crystal, space group, theory, result
silver gold gallium telluride (AgAu2GaTe4), "I-42m, No. 121", r2SCAN+rVV10, mean Bader basin volume V_Bader of Ag 24.3 Å3; mean Bader basin volume V_Bader of Au 28.4 Å3; mean Bader basin volume V_Bader of Ga 18.6 Å3; mean Bader basin volume V_Bader of Te 34.6 Å3
Fe3Ir3Ga2, Pmmm, r2SCAN, mean Bader basin volume V_Bader of Fe 10.4 Å3; mean Bader basin volume V_Bader of Ir 18.2 Å3; mean Bader basin volume V_Bader of Ga 10.4 Å3